Simulation summary

LiZrRuAs (F-43m) by DFT-HSE06 => cell volume 234.4 Å³, number of atoms in the cell 16
BaCaZr2O6 (P4/mmm) by PET-OMat-S (machine-learned potential) => cell volume (10 atoms) 146.7 Å³
orthorhombic Ca₃LaGe₂ (Pmc2₁) by DFT-PBEsol => cell volume 330.1 Å³, number of formula units Z 2
triclinic HgBe₂Zn₂STe₄ (P1) by SevenNet-0 (machine-learned potential) => cell volume (20 atoms) 514.0 Å³, volume per atom 25.70 Å³
trigonal SrAg₂S₂ (P3̄m1) by vdW-DF3-opt1 => cell volume (5 atoms) 107.3 Å³, volume per atom 21.47 Å³
orthorhombic Ag₂GeSTe₂ (Cmc2₁) by DFT-HSE06 => cell volume 676.2 Å³, number of atoms in the cell 24
Y3Pd2Au3 (P-62m) by r2SCAN+rVV10 => cell volume (8 atoms) 167.4 Å³
monoclinic Zr₂Nb₂C₃ (C2/m) by PET-OMAD-S (machine-learned potential) => cell volume 189.0 Å³, number of atoms in the cell 14
tetragonal PdNi₂Si₂ (P4/mbm) by mBEEF => cell volume (10 atoms) 117.0 Å³
trigonal LiMgAlAs₂ (P3m1) by DFT-r2SCAN => cell volume (5 atoms) 103.2 Å³
InGaPAs (P2221) by TPSS => cell volume 197.8 Å³, number of formula units Z 2, volume per atom 24.72 Å³
cubic MgLaCuGa (F4̄3m) by MS-B86bl => cell volume 342.4 Å³, number of formula units Z 4
Y4Si3Ge3 (Cm) by DFT-PBEsol => cell volume (20 atoms) 405.6 Å³
rhombohedral BiScSTe₂ (R3m) by PBE+D3(BJ) => cell volume (hexagonal axes, 15 atoms) 411.8 Å³
monoclinic In₃Ga₂P₄Sb (Cm) by DFT-PBEsol => cell volume 497.8 Å³, number of formula units Z 2, volume per atom 24.89 Å³
NaCrPuO6 (P21/c) by DFT-r2SCAN => cell volume (Z = 4) 517.0 Å³, volume per atom 14.36 Å³
rhombohedral MgSiN₂ (R3̄m) by DFT-r2SCAN => cell volume (hexagonal axes) 157.9 Å³, number of formula units Z 3
rhombohedral Mg₂Hg₃SeTe₄ (R3m) by DFT-r2SCAN => cell volume (hexagonal axes) 1008 Å³, number of atoms in the cell 30
tetragonal Ga₂Ru (P4/mmm) by DFT-PBE => cell volume (Z = 1) 51.74 Å³, volume per atom 17.25 Å³
Sr3GeN3 (R-3) by DFT-r2SCAN => cell volume (hexagonal axes) 795.1 Å³, number of atoms in the cell 42
Sr2Br3F13 (P-1) by PBE0 => cell volume 367.7 Å³, number of atoms in the cell 18, volume per atom 20.43 Å³
rhombohedral CaCu₄P₂ (R3̄m) by vdW-DF3-opt2 => cell volume (hexagonal axes) 306.0 Å³, number of formula units Z 3
orthorhombic TaCo₃Ir (Cmmm) by DFT-r2SCAN => cell volume (Z = 4) 254.0 Å³
tetragonal SrNi₂As₂ (I4/mmm) by RPBE => cell volume 191.0 Å³, number of atoms in the cell 10, volume per atom 19.10 Å³